triclinic FeCuBr2Cl2 [P1, no. 1]; r²SCAN+U+rVV10; nearest neighbours (Fe–Cl): 2.23 Å; nearest neighbours (Cu–Cl): 2.28 Å; nearest neighbours (Fe–Br): 2.37 Å
hexagonal Dy2O3, Fe on Dy's site; HSE (remark: 4f levels left out); transition level above valence band (-2/-3): 5.42 eV; transition level below conduction band (-2/-3): 0.33 eV
half-Heusler LuPdBi [F-43m]; r²SCAN; volume: 24.1 Å³ per atom
SeS [C2], holes; HSE06+SOC; Seebeck coefficient at 600 K (doping 1e+18 per cm³): 656 μV/K; Seebeck coefficient at 600 K (doping 1e+19 per cm³): 459 μV/K; Seebeck coefficient at 600 K (doping 1e+20 per cm³): 266 μV/K; Seebeck coefficient at 600 K (doping 1e+21 per cm³): 112 μV/K
trigonal TiSi2Se6 [P-31m, no. 162]; vdW-DF2 (remark: without LO-TO splitting); top optical phonon: 283 cm⁻¹
hexagonal MoSe2(0001)/tetragonal Ca4Sb2O(001) junction; r²SCAN+rVV10 with HSE06 band edges; valence offset (film less substrate): -0.94 eV; conduction offset (film less substrate): -0.90 eV
Cs2LiCmI6 [Fm-3m]; HSE; computed least direct gap: 3.98 eV; computed band gap with spin-orbit coupling: 3.59 eV
cubic SrN2O6(100)/rhombohedral Ba2NF(10-14) stack; r²SCAN+rVV10; work of separation: 0.432 J/m²; shortest distance across: 2.89 Å; interface dipole: 2.14 eV
LiSeAsS [Cm]; r²SCAN; computed smallest direct gap: 0.782 eV
BaSrNi2Ru2Ge4 [C222], on the lattice of BaCaNi2Ru2Ge4; GGA-PBEsol; lowest optical phonon at the zone centre (negative if imaginary): 90.61 cm⁻¹
orthorhombic Ga9Mo2Ti [Fmmm, no. 69]; PET-OMat-S (machine-learned potential); energy of formation: -0.17 eV per atom
tetragonal PtIr3La2As4 [P-4m2, no. 115]; r²SCAN; net moment: 0.00 μB per atom
tetragonal Pt4Ni4W [I4/mmm, no. 139]; r²SCAN; permittivity at 633 nm (ε1): -9.1; permittivity at 633 nm (ε2): 40
LaCoTeO6 [P312], at 600 K; r²SCAN+U; median free path (heat carriers): 12 nm; median speed (heat carriers): 2.8 km/s; median lifetime (heat carriers): 4.5 ps
Ca5Si2As6 [Pbam]; r²SCAN+SOC; valence spin splitting: 0.00 meV; valence spin splitting coefficient α: 0.00 eV Å; conduction spin splitting: 0.00 meV; conduction spin splitting coefficient α: 0.00 eV Å
rhombohedral CuK2Rb3As2 [R-3m, no. 166]; r²SCAN+rVV10; volume: 31.8 Å³ per atom
Fm-3m Ir(111) on P63/mmc Cd(0001); r²SCAN+rVV10; work of separation: 2.36 J/m²; shortest distance across: 2.76 Å; contact potential: 1.84 eV
orthorhombic ordered Sn0.75Ge0.25O2 [Immm, no. 71]; r²SCAN; bulk modulus: 213 GPa
Zr5TaN6 [C2/m]; r²SCAN; states at the Fermi level: 0.35 per eV per atom
orthorhombic ScNa3Si2O7 [Pnma, no. 62]; r²SCAN; energy above hull: 0.0 meV/atom; cohesive energy: 5.69 eV/atom; density: 2.88 g/cm³
orthorhombic RhRuMg2As2 [Ibam, no. 72]; r²SCAN; mean interband ε2 from 800 to 2500 nm: 22
triclinic Ni2NaKO4 [P1, no. 1]; HSE; net moment: 0.00 μB per atom
tetragonal AlCuSiSe4 [I-4, no. 82]; r²SCAN; refractive indices for light polarised (across c): 2.553; refractive indices for light polarised (along c): 2.597
rhombohedral MnTl3O6 [R-3, no. 148]; r²SCAN; states at Fermi level with spin-orbit coupling: 0.18 per eV per atom
rhombohedral CoLa2GeO6 [R-3, no. 148]; r²SCAN+U; energy above hull: 0.0 meV/atom; density: 7.03 g/cm³
triclinic C15H13F2NO4 [P-1, no. 2]; HSE; computed least direct gap: 3.42 eV; computed band gap with spin-orbit coupling: 3.34 eV
cubic Na2RbP [Fm-3m, no. 225]; MACE-MPA-0+D3(BJ) (machine-learned potential); energy of formation: -0.30 eV per atom
tetragonal CoTaGe [P4/nmm, no. 129]; HISS; volume: 13.6 Å³ per atom
hexagonal Lu2C3N6 [P6_322, no. 182]; r²SCAN; net moment: 0.00 μB per atom
tetragonal Al3Pt4ScCa2 [P-4m2, no. 115]; r²SCAN; density of states within about 0.4 eV of the Fermi level: 0.497 states/eV per atom
WMoO6 [Amm2]; r²SCAN+SOC; undoped Seebeck coefficient (a, 900 K): -799 μV/K; undoped Seebeck coefficient (b, 900 K): -238 μV/K; undoped Seebeck coefficient (c, 900 K): -207 μV/K
orthorhombic Ga4Co3Zr2 [Fmmm, no. 69]; r²SCAN+SOC; magnetic anisotropy constant: 0.21 MJ/m³; magnetic anisotropy energy: 0.059 meV per magnetic atom